DFT results

orthorhombic CaZrO3(100)/cubic FeCo(110) by r2SCAN+rVV10 (remark: this method missed its lab check) -> ion-clamped dielectric constant of the film perpendicular to its plane 4.32